{"formula": "amorphous Si78Sr22 oxynitride with 18% N", "xc": "HSE06", "remark": "a learned potential made the glass", "calculated band gap (tail states included) [eV]": 4.579}
{"formula": "(Al₂O₃)₀.₅₃₇(SiO₂)₀.₃₇₄(Ta₂O₅)₀.₀₈₉ glass", "xc": "HSE06", "remark": "a learned potential made the glass", "calculated band gap (tail states included) [eV]": 5.162}